First-principles data

Compound & Space group & Functional & Formation energy [eV/atom] & observed \\
\hline
P (phosphorus) & Imma & r2SCAN meta-GGA & 0.10 & P (phase not stated): formation enthalpy -4.2 kcal/mol (relative to solid P4) \\
Co$_{2}$AgCu & P3m1 & r2SCAN meta-GGA & 0.20 & - \\
Mg$_{2}$AgGa$_{9}$ & P4/mmm & r2SCAN meta-GGA & 0.02 & - \\
Mg$_{3}$RhSn & Cmcm & r2SCAN meta-GGA & -0.40 & - \\